Calculated properties

crystal  space group  theory  lattice mismatch strain on ZnO(0001) (best symmetry-preserving match) [%]  minimum matching area on ZnO(0001) within 2% lattice mismatch [Å²]  misfit strain for the best simple symmetry-preserving match to ZnO(0001) [%]  epitaxial strain on ZnO(0001) (best simple match) [%]
CoRu7  No. 187  DFT-r2SCAN  4.4  172  4.4  4.4